Calculated properties

Calculations on CoIr2PdSi4 (Pm) with r2SCAN yield a unit-cell volume of 109.9 Å³ and a number of atoms in the cell of 8.

With r2SCAN+D4, we obtain for ZrCl4 (P21/c) a volume of the unit cell (10 atoms) of 268.1 Å³.

Calculations on fluoroperovskite cesium calcium fluoride with r2SCAN yield a unit cell volume of 92.47 Å³, a number of atoms in the cell of 5 and a volume per atom of 18.49 Å³.

Calculations on CoCrCu3Se4 (P-42m) with r2SCAN yield a cell volume V (Z = 1) of 176.8 Å³.

Calculations on ZrAu5P (P4/mmm) with PET-MAD-S 1.6 (machine-learned potential) yield a cell volume of 131.1 Å³ and a number of atoms in the cell of 7.

With r2SCAN, we obtain for NbCuBe4 (F-43m) a unit cell volume of 249.1 Å³ and a number of formula units Z of 4.

With LDA, we obtain for Ir2Pb (Pnma) a unit cell volume (12 atoms) of 200.5 Å³ and a volume per atom of 16.71 Å³.

Calculations on HfSc3Zr2 (Pmmn) with r2SCAN yield a cell volume (Z = 2) of 286.0 Å³.